Simulation summary

Task: estimate the r²SCAN result for orthorhombic Sr2CaGa8 (Immm).
Answer: spin polarization of the current (negative for minority spin) 0.00 %, min. plasma freq. over all directions 1.74 eV, ħω_p (largest principal component) 4.60 eV, ρλ product 23.8 10⁻¹⁶ Ω m², ρ × λ (best axis) 16.7 10⁻¹⁶ Ω m² and resistivity scaling figure of merit ρ0 × λ (worst axis) 87.6 10⁻¹⁶ Ω m²

Q: What does r2SCAN and r2SCAN+rVV10 give for hexagonal SrCaAs2 (P-62m)?
A: The no is 2.489 and the refractive index for polarisation parallel to the c-axis is 3.281.

Q: What does r²SCAN give for FeRhIr4 (Pmmm)?
A: The maximum ρλ over the transport axes is 10.1 ×10⁻¹⁶ Ω m² and the transport spin polarization is 5 %.

Task: estimate the r2SCAN+rVV10 result for the InGaSb2 (100) [zincblende (110)]/YF3 (010) interface.
Answer: W_sep 0.321 J/m2, shortest interatomic distance across the interface 2.61 Å and interfacial dipole 0.0791 eV

Q: What does DFT-LDA give for the (101) face of tetragonal W2Mo5 (I4/mmm) (9.3 Å thick) (remark: doubtful)?
A: The density of states within about 0.2 eV of the Fermi energy is 0.818 states/eV per atom.

Task: estimate the r²SCAN result for Sc5As4S (Immm).
Answer: S-site Vzz 0.67 ×10²¹ V/m², EFG asymmetry parameter η at the S site 0.37, absolute value of eQV_zz/h at the sulfur nucleus 1.13 MHz and position of the highest-frequency peak in the sulfur NQR spectrum 0.577 MHz

Q: What does r²SCAN give for Ta4Co2N (Fd-3m)?
A: The plasma frequency ωp is 1.60 eV, the r.m.s. Fermi speed is 1.64 ×10⁵ m/s, the product of electrical resistivity ρ and carrier mean free path λ is 35.8 ×10⁻¹⁶ Ω m² and the transport spin polarization is -32 %.

Q: What does r²SCAN give for one aluminum and one gallium atom with their lattice sites swapped in tetragonal Co2GaAl (P4/mmm) (charge: 0)?
A: The total energy change on exchanging the positions of two nearby atoms is 0.00 eV.

Task: estimate the HSE result for W2Mo2SeTe7 (P3m1) (+2% uniaxial strain along [1-100], other dimensions held).
Answer: theoretical smallest valence-to-conduction band gap at the same k-point 0.727 eV and direction-averaged hole mass mh (harmonic mean) 1.206 m_0

Task: estimate the r2SCAN + SOC result for valence-band holes in CrB-type zirconium monosilicide (remark: The undoped crystal's own electrons and holes change the coefficient by 10 μV/K or more up to 10²¹ per cm³ at 300 K, up to 10²¹ at 600 K and up to 10²¹ at 900 K, and the second set's often at heavier doping and lower temperature too. Those values, of which some even have their sign reversed, hang on the overlap, and on giving electrons and holes the same relaxation time. HSE06 gives these bands no gap).
Answer: Seebeck coefficient at 300 K and a carrier concentration of 1e+18 cm⁻³ -12 μV/K, Seebeck coefficient at 300 K and a carrier concentration of 1e+19 cm⁻³ -12 μV/K, Seebeck coefficient at 300 K and a carrier concentration of 1e+20 cm⁻³ -12 μV/K and Seebeck coefficient at 300 K and a carrier concentration of 1e+21 cm⁻³ -13 μV/K

Task: estimate the SevenNet-l3i5 (machine-learned potential) result for tetragonal PaAsTe (P4/nmm) (remark: without LO-TO splitting).
Answer: maximum zone-center phonon frequency (no LO-TO splitting) 175 cm-1

Q: What does r2SCAN with HSE06 band edges give for a lithium atom occupying a strontium lattice site in hexagonal Sr3Ta6Si4O26 (P-62m) (Δμ at the growth limit of lowest defect ΔHf) (remark: further charges may be stable)?
A: The formation energy ΔEf with the Fermi level at the center of the bandgap is 0.71 eV.